Calculated properties

formula & space group & case & functional & remark & result \\
\hline
BaCu2O2 & I41/amd & Fe on Cu's site, in the growth that favours it most & r2SCAN with HSE06 band edges & - & formation energy with Fermi level at valence band top (charge 0) 2.41 eV; formation energy with Fermi level at valence band top (charge -1) 5.53 eV \\
SnGeO4 & Cmmm & interstitial H, in the growth that favours it most & r2SCAN with HSE06 band edges & - & formation energy with Fermi level at valence band top (charge +1) -1.83 eV; formation energy with Fermi level at valence band top (charge 0) 1.12 eV \\
wolframite-type GaTaO$_{4}$ & - & interstitial Ga, growth conditions giving the lowest defect formation energy & r2SCAN with HSE06 band edges & further charges may be stable & formation energy with Fermi level at valence band top (charge +3) -8.09 eV; formation energy with Fermi level at valence band top (charge +2) -3.90 eV \\
Ca$_{5}$Ge$_{3}$O$_{11}$ & P$\bar{1}$ & O-site F, 2i site at (0.29, 0.99, 0.1), under the growth conditions most favorable for the defect & r2SCAN with HSE06 band edges & - & formation energy with Fermi level at valence band top (charge +1) -2.22 eV; formation energy with Fermi level at valence band top (charge 0) 2.00 eV; formation energy with Fermi level at valence band top (charge -1) 5.23 eV \\
Cu2CdGeTe2Se2 & C2 & In on Cd's site, in the growth that favours it most & r2SCAN+rVV10 with HSE06 band edges & - & formation energy with Fermi level at valence band top (charge +1) -0.04 eV; formation energy with Fermi level at valence band top (charge 0) 0.74 eV \\
As$_{2}$Se$_{2}$S & C2/m & S vacancy, growth conditions giving the lowest defect formation energy & r2SCAN+rVV10 with HSE06 band edges & further charges may be stable; From another starting structure this defect rearranged the whole cell, so a lower form exists, its energies are upper limits, and its levels may be wrong & formation energy with Fermi level at valence band top (charge +2) -0.10 eV; formation energy with Fermi level at valence band top (charge +1) 0.45 eV; formation energy with Fermi level at valence band top (charge 0) 0.66 eV \\
K2Cd(SeO3)2 & R-3m & Ba on K's site, in the growth that favours it most & r2SCAN with HSE06 band edges & further charges may be stable & formation energy with Fermi level at valence band top (charge +1) -1.91 eV \\
BaSr2O3 & Immm & Cl on O's site, site 4j at 0.5 0 0.18, in the growth that favours it most & r2SCAN with HSE06 band edges & further charges may be stable & formation energy with Fermi level at valence band top (charge 0) 2.23 eV \\